Computed values

Formula & Case & Functional & Remark & Result \\
\hline
O as an interstitial at the interface of C49-TiSi2(131) on Si(111) & 1.3×10¹⁴ per cm² & r²SCAN & another sort of site lies lower; an idealized interface; this method failed its lab check & energy difference, interstitial in the Si interior minus principal interface site 0.67 eV; energy of an interstitial at the interface relative to the main interface site 0.00 eV; E(interstitial, C49-TiSi₂ interior) − E(main interface site) 2.63 eV; substitutional impurity energy on the Si site in bulk C49-TiSi₂, relative to the main interface site 2.44 eV \\
Se_Si substitutional impurity at the WSi₂(110)∥Si(001) interface & 1.12 × 10¹⁴ atoms per square centimeter & r²SCAN & an idealized interface; this method failed its lab check & relative energy when substituting for Si in the bulk-like region of Si (main interface site = 0) 1.98 eV; substitutional impurity energy in the seventh atomic plane of silicon, referenced to the principal interface site 1.83 eV; substitutional impurity energy in the third atomic plane of silicon, referenced to the principal interface site 0.56 eV; energy on the substitutional site in the first atomic layer of Si relative to the main interface site 0.00 eV; energy with respect to the main interfacial site when replacing silicon in the first atomic layer of WSi₂ 0.27 eV; energy difference ΔE (Si site in the bulk-like region of WSi₂ minus main interfacial site) 2.91 eV \\